Within PET-OMat corrected by r2SCAN+rVV10, by classical dynamics, TbNa$_3$Cl$_6$ (P2$_1$/c) (element: Na, temperature: 600, vacancies: 2) (remark: the mean slope of a curved Arrhenius plot) is found to have a Na diffusion activation energy E$_a$ (2% of Na sites vacant, MD with a DFT-corrected MLIP) of 0.38 eV.